DFT results

Within HSE06, Ti4WRu3 (space group P4/mmm) is found to have a unit cell volume (Z = 1) of 117.3 Å³.
Bi4Te5 (space group R3m) was studied in r²SCAN+rVV10, where its unit cell volume (hexagonal axes) equals 2848 Å³ and its number of formula units Z equals 9.